1. FeTe₃Ti (P2₁/m, monoclinic): r2SCAN+rVV10 shifted to the HSE06 gap long-wavelength refractive index 4.55, electronic contribution to the dielectric constant 20.7, refractive index at 589 nm 2.98, zero-frequency electronic birefringence Δn(0) 1.679, optical anisotropy Δn (589 nm) 0.907, direct absorption onset at α = 1 μm⁻¹ 0.68 eV
2. Ge₂Na₆S₇ (C2/c, monoclinic): r2SCAN shifted to the HSE06 gap long-wavelength refractive index 2.01, electronic contribution to the dielectric constant 4.05, refractive index at 589 nm 2.09, zero-frequency electronic birefringence Δn(0) 0.021, optical anisotropy Δn (589 nm) 0.018, V-number 18
3. C₁₃H₁₂ClNO (P-1, triclinic): r2SCAN+rVV10 shifted to the HSE06 gap long-wavelength refractive index 1.78, electronic contribution to the dielectric constant 3.19, refractive index at 589 nm 1.83, zero-frequency electronic birefringence Δn(0) 0.306, optical anisotropy Δn (589 nm) 0.346, V-number 23
4. Ba₆Br₃NP₂ (C2/m, monoclinic): r2SCAN+rVV10 shifted to the HSE06 gap long-wavelength refractive index 2.28, electronic contribution to the dielectric constant 5.22, refractive index at 589 nm 2.65, zero-frequency electronic birefringence Δn(0) 0.043, optical anisotropy Δn (589 nm) 0.177, direct absorption onset at α = 1 μm⁻¹ 2.02 eV
5. Bi₂O₆TiZn (P4mm, tetragonal): r2SCAN+rVV10 shifted to the HSE06 gap long-wavelength refractive index 2.29, electronic contribution to the dielectric constant 5.24, refractive index at 589 nm 2.37, zero-frequency electronic birefringence Δn(0) 0.082, optical anisotropy Δn (589 nm) 0.101, direct absorption onset at α = 1 μm⁻¹ 3.63 eV
6. C5H8N2S (Cmcm): r2SCAN+rVV10 shifted to the HSE06 gap long-wavelength refractive index 1.78, electronic contribution to the dielectric constant 3.17, refractive index at 589 nm 1.83, zero-frequency electronic birefringence Δn(0) 0.347, optical anisotropy Δn (589 nm) 0.398, V-number 24
7. Rb2ZrS4 (Pbca): r2SCAN+rVV10 shifted to the HSE06 gap long-wavelength refractive index 2.19, electronic contribution to the dielectric constant 4.81, refractive index at 589 nm 2.35, zero-frequency electronic birefringence Δn(0) 0.144, optical anisotropy Δn (589 nm) 0.226, V-number 7.8
8. C2H6N2O (P212121): r2SCAN+rVV10 shifted to the HSE06 gap long-wavelength refractive index 1.56, electronic contribution to the dielectric constant 2.45, refractive index at 589 nm 1.58, zero-frequency electronic birefringence Δn(0) 0.100, optical anisotropy Δn (589 nm) 0.104, V-number 54
9. Ni3Sn2V(PO4)6 (R3): r2SCAN+U shifted to the HSE06 gap long-wavelength refractive index 1.80, electronic contribution to the dielectric constant 3.22, refractive index at 589 nm 1.85, zero-frequency electronic birefringence Δn(0) 0.062, optical anisotropy Δn (589 nm) 0.064, direct absorption onset at α = 1 μm⁻¹ 2.69 eV
10. Ba₂MgS₃ (Pnma, orthorhombic): r2SCAN+rVV10 shifted to the HSE06 gap long-wavelength refractive index 2.13, electronic contribution to the dielectric constant 4.54, refractive index at 589 nm 2.21, zero-frequency electronic birefringence Δn(0) 0.015, optical anisotropy Δn (589 nm) 0.019, V-number 19
11. V2F7 (C2/c): r2SCAN+U shifted to the HSE06 gap long-wavelength refractive index 1.59, electronic contribution to the dielectric constant 2.51, refractive index at 589 nm 1.62, zero-frequency electronic birefringence Δn(0) 0.136, optical anisotropy Δn (589 nm) 0.149, V-number 16
12. PbAs2O4 (P21/c): r2SCAN shifted to the HSE06 gap long-wavelength refractive index 2.01, electronic contribution to the dielectric constant 4.03, refractive index at 589 nm 2.07, zero-frequency electronic birefringence Δn(0) 0.056, optical anisotropy Δn (589 nm) 0.060, V-number 24
13. Cl₆Fr₂Np (Fm-3m, cubic): r2SCAN+rVV10 shifted to the HSE06 gap long-wavelength refractive index 1.73, electronic contribution to the dielectric constant 2.99, refractive index at 589 nm 1.75, V-number 41, direct absorption onset at α = 1 μm⁻¹ 3.83 eV, theoretical offset of the absorption onset above the band gap 0.16 eV
14. C₁₈H₂₀CuN₂O₄ (P-1, triclinic): r2SCAN+rVV10 shifted to the HSE06 gap long-wavelength refractive index 1.81, electronic contribution to the dielectric constant 3.27, refractive index at 589 nm 1.86, zero-frequency electronic birefringence Δn(0) 0.504, optical anisotropy Δn (589 nm) 0.571, V-number 20
15. jeppeite (K₂O₁₃Ti₆) (C2/m, monoclinic): r2SCAN shifted to the HSE06 gap long-wavelength refractive index 2.10, electronic contribution to the dielectric constant 4.43, refractive index at 589 nm 2.17, zero-frequency electronic birefringence Δn(0) 0.108, optical anisotropy Δn (589 nm) 0.120, V-number 23
16. C₁₂H₉BrCl₂N₂O₄ (P-1, triclinic): r2SCAN+rVV10 shifted to the HSE06 gap long-wavelength refractive index 1.77, electronic contribution to the dielectric constant 3.12, refractive index at 589 nm 1.82, zero-frequency electronic birefringence Δn(0) 0.230, optical anisotropy Δn (589 nm) 0.250, V-number 20
17. AlLiNa₂Sb₂ (Ibam, orthorhombic): r2SCAN+rVV10 shifted to the HSE06 gap long-wavelength refractive index 2.96, electronic contribution to the dielectric constant 8.79, refractive index at 589 nm 3.63, zero-frequency electronic birefringence Δn(0) 0.189, optical anisotropy Δn (589 nm) 0.411, direct absorption onset at α = 1 μm⁻¹ 1.91 eV
18. F₁₅PrZr₃ (R3m, rhombohedral): r2SCAN shifted to the HSE06 gap long-wavelength refractive index 1.53, electronic contribution to the dielectric constant 2.34, refractive index at 589 nm 1.54, zero-frequency electronic birefringence Δn(0) 0.014, optical anisotropy Δn (589 nm) 0.014, V-number 76
19. HgCd2NpO6 (R3): r2SCAN shifted to the HSE06 gap long-wavelength refractive index 2.24, electronic contribution to the dielectric constant 5.04, refractive index at 589 nm 2.35, zero-frequency electronic birefringence Δn(0) 0.027, optical anisotropy Δn (589 nm) 0.027, V-number 15
20. AlBCsHO₉P₂ (P2₁/c, monoclinic): r2SCAN shifted to the HSE06 gap long-wavelength refractive index 1.57, electronic contribution to the dielectric constant 2.48, refractive index at 589 nm 1.58, zero-frequency electronic birefringence Δn(0) 0.010, optical anisotropy Δn (589 nm) 0.010, V-number 91
21. Al₂AsS₄ (P4/nnc, tetragonal): r2SCAN shifted to the HSE06 gap long-wavelength refractive index 2.60, electronic contribution to the dielectric constant 6.74, refractive index at 589 nm 2.83, zero-frequency electronic birefringence Δn(0) 0.347, optical anisotropy Δn (589 nm) 0.484, V-number 7.9
22. I₅PbTl₃ (P2₁2₁2₁, orthorhombic): r2SCAN+rVV10 shifted to the HSE06 gap long-wavelength refractive index 2.55, electronic contribution to the dielectric constant 6.50, refractive index at 589 nm 2.77, zero-frequency electronic birefringence Δn(0) 0.025, optical anisotropy Δn (589 nm) 0.037, V-number 8.7
23. I₇SeTa₃ (P6₃mc, hexagonal): r2SCAN+rVV10 shifted to the HSE06 gap long-wavelength refractive index 2.85, electronic contribution to the dielectric constant 8.14, refractive index at 589 nm 2.82, zero-frequency electronic birefringence Δn(0) 0.302, optical anisotropy Δn (589 nm) 0.523, direct absorption onset at α = 1 μm⁻¹ 1.35 eV
24. BrCl₃Cr₂ (Pm, monoclinic): r2SCAN+U+rVV10 shifted to the HSE06 gap long-wavelength refractive index 1.85, electronic contribution to the dielectric constant 3.43, refractive index at 589 nm 1.89, zero-frequency electronic birefringence Δn(0) 0.138, optical anisotropy Δn (589 nm) 0.148, V-number 30